Computed values

## Cd5TeS4 (I-4m2), Te vacancy
HSE06 results
E(2+/0) - E_VBM: 0.79 eV
E_CBM - E(2+/0): 0.59 eV

## CuSrAs (P63/mmc), H at an interstitial site
r2SCAN with HSE06 band edges results
acceptor ionization energy (0/-): 0.01 eV
E_CBM - E(0/-): 0.53 eV

## Ga2MgGeN4 (I-42m), substitutional Al impurity at the Ge site
r2SCAN with HSE06 band edges results
remark: further charges may be stable
acceptor ionization energy (0/-): 0.77 eV
E_CBM - E(0/-): 2.66 eV

## In2O3 (Pbcn), Zn on In's site
r2SCAN with HSE06 band edges results
E(2+/+) - E_VBM: 0.64 eV
E(+/0) - E_VBM: 0.95 eV
donor ionization energy (+/0): 1.53 eV
acceptor ionization energy (0/-): 1.15 eV
E_CBM - E(0/-): 1.33 eV

## ZrHf3O8 (P1), Hf self-interstitial
DD-RSH-CAM results
remark: further charges may be stable
E(4+/3+) - E_VBM: 4.72 eV
E_CBM - E(4+/3+): 2.06 eV
E(3+/0) - E_VBM: 5.08 eV
E_CBM - E(3+/0): 1.70 eV

## ZrOTe (P4/nmm), Te self-interstitial
DD-RSH-CAM results
E(2+/+) - E_VBM: 1.13 eV
E_CBM - E(2+/+): 0.17 eV
E(+/0) - E_VBM: 1.26 eV
donor ionization energy (+/0): 0.04 eV

## rutile germanium oxide, Sb–vacancy defect pair (Sb_Ge–V_Ge)
HSE06 results
remark: the host may rearrange around Sb_Ge–v_Ge(+1); the host may rearrange around Sb_Ge–v_Ge(0)
E(+/0) - E_VBM: 1.28 eV
donor ionization energy (+/0): 2.46 eV

## ZnBe3Se4 (P-43m), Ce on Zn's site
r2SCAN with HSE06 band edges results
E(2+/+) - E_VBM: 0.40 eV
E_CBM - E(2+/+): 3.16 eV
E(+/0) - E_VBM: 2.85 eV
donor ionization energy (+/0): 0.71 eV
acceptor ionization energy (0/-): 3.51 eV
E_CBM - E(0/-): 0.05 eV

## hexagonal lanthanum(III) oxide, Si–Sr defect pair (Si_La–Sr_La)
HSE06 results
remark: the host may rearrange around Si_La–Sr_La(+2)
E(2+/+) - E_VBM: 0.70 eV
E_CBM - E(2+/+): 4.61 eV

## beta-sodium gallate, Na self-interstitial
DD-RSH-CAM results
E(+/0) - E_VBM: 6.82 eV
donor ionization energy (+/0): 0.13 eV

## SbP5O14 (Pnma), Sb self-interstitial
r2SCAN with HSE06 band edges results
remark: further charges may be stable
E(5+/3+) - E_VBM: 1.47 eV
E_CBM - E(5+/3+): 4.86 eV
E(3+/+) - E_VBM: 3.34 eV
E_CBM - E(3+/+): 2.98 eV

## ZnMgO2 (R-3m), substitutional Li impurity at the Mg site
r2SCAN with HSE06 band edges results
remark: further charges may be stable
acceptor ionization energy (0/-): 0.89 eV
E_CBM - E(0/-): 3.58 eV

## rutile SnO2 (P42/mnm), Zn on Sn's site next to Zn on Sn's site
r2SCAN results
remark: Zn_Sn–Zn_Sn(-4) may not be converged
E(3-/4-) - E_VBM: 1.94 eV

## Cd8Te7Se (F-43m), substitutional Li impurity at the Cd site, 16e (0.62, 0.62, 0.62)
r2SCAN+rVV10 with HSE06 band edges results
acceptor ionization energy (0/-): 0.08 eV
E_CBM - E(0/-): 1.32 eV

## Bi4Se3S3 (Pmc21), S vacancy, Wyckoff 2b, (x, y, z) = (0.5, 0.45, 0.27)
HSE06 results
remark: further charges may be stable
E(2+/0) - E_VBM: 1.39 eV
E_CBM - E(2+/0): 0.29 eV

## Y2SrSi3O10 (P-1), substitutional N impurity at the O site, site multiplicity 2, Wyckoff letter i, coordinates 0.24, 0.89, 0.49
HSE06 results
E(2+/+) - E_VBM: 0.86 eV
E_CBM - E(2+/+): 5.96 eV
E(+/0) - E_VBM: 1.81 eV
donor ionization energy (+/0): 5.01 eV
acceptor ionization energy (0/-): 2.64 eV
E_CBM - E(0/-): 4.18 eV

## wurtzite GaN (P63mc), C on Ga's site next to Mg on Ga's site
HSE06 results
E(+/0) - E_VBM: 0.94 eV
donor ionization energy (+/0): 2.26 eV

## Hf7Ca2O16 (R-3), substitutional Al impurity at the Hf site, site (0.0, 0.37, 0.89), multiplicity 18, Wyckoff letter f
HSE06 results
E(+/0) - E_VBM: 0.72 eV
donor ionization energy (+/0): 5.26 eV
acceptor ionization energy (0/-): 0.82 eV
E_CBM - E(0/-): 5.16 eV

## AlZnSbTe (R3m), Te vacancy
HSE06 results
remark: further charges may be stable
E(2+/0) - E_VBM: 0.63 eV
E_CBM - E(2+/0): 1.42 eV
E(0/2-) - E_VBM: 1.42 eV
E_CBM - E(0/2-): 0.63 eV

## fluorite calcium fluoride, Y–H defect pair (Y_Ca–H_i)
PBE0 results
remark: the host may rearrange around Y_Ca–H_i(-1)
acceptor ionization energy (0/-): 9.37 eV

## stannite Cu2ZnGeS4 (I-42m), N on S's site
r2SCAN with HSE06 band edges results
acceptor ionization energy (0/-): 0.76 eV
E_CBM - E(0/-): 0.88 eV

## Sr7GeN6 (Pbcn), O on N's site, site 8d at 0.17 0.09 1.0
HSE06 results
E(+/0) - E_VBM: 2.14 eV
donor ionization energy (+/0): 0.01 eV

## AgAlO2 (Pna21), Mn on Al's site
HSE06 results
remark: further charges may be stable
E(+/0) - E_VBM: 0.96 eV
donor ionization energy (+/0): 1.42 eV

## diamond cubic Si (Fd-3m), In on Si's site next to In on Si's site
HSE06 results
acceptor ionization energy (0/-): 0.79 eV
E_CBM - E(0/-): 0.35 eV

## non-crystalline Al40O60, substitutional Yb impurity at the Al site, site average
HSE06 results
remark: this method failed its lab check; a learned potential made the glass
E(+/0) - E_VBM: 0.59 eV
donor ionization energy (+/0): 4.87 eV
acceptor ionization energy (0/-): 4.77 eV
E_CBM - E(0/-): 0.69 eV

## Al2Cu2TeS3 (C2), Cu vacancy
HSE06 results
acceptor ionization energy (0/-): 0.11 eV
E_CBM - E(0/-): 2.27 eV

## BeCN2 (I-42d), Cu at an interstitial site
HSE06 results
E(2+/+) - E_VBM: 1.41 eV
E_CBM - E(2+/+): 4.40 eV

## wurtzite AlN (P63mc), interstitial Fe
r2SCAN with HSE06 band edges results
E(3+/2+) - E_VBM: 0.47 eV
E_CBM - E(3+/2+): 5.13 eV
E(2+/+) - E_VBM: 2.42 eV
E_CBM - E(2+/+): 3.17 eV
E(+/0) - E_VBM: 3.81 eV
donor ionization energy (+/0): 1.79 eV

## Hf2RhIrAs2 (Pm), Ge on As's site, site 1b at 0.62 0.5 0.38
HSE06 results
acceptor ionization energy (0/-): 0.01 eV
E_CBM - E(0/-): 0.55 eV

## SnGeO4 (Cmmm), substitutional Al impurity at the Sn site
r2SCAN with HSE06 band edges results
remark: further charges may be stable
acceptor ionization energy (0/-): 1.06 eV
E_CBM - E(0/-): 1.91 eV

## monoclinic zirconium oxide, Si–F defect pair (Si_Zr–F_i)
PBE0 results
remark: Si_Zr–F_i(+1) can rearrange into a lower defect; Si_Zr–F_i can rearrange into a lower defect; the host may rearrange around Si_Zr–F_i(+1); the host may rearrange around Si_Zr–F_i(+2)
E(2+/+) - E_VBM: 0.81 eV

## In2Ba4Te2Se5 (P4/mbm), Te vacancy
r2SCAN+rVV10 with HSE06 band edges results
remark: further charges may be stable
E(2+/0) - E_VBM: 0.55 eV
E_CBM - E(2+/0): 2.12 eV
acceptor ionization energy (0/-): 1.95 eV
E_CBM - E(0/-): 0.72 eV
E(-/2-) - E_VBM: 2.05 eV
E_CBM - E(-/2-): 0.62 eV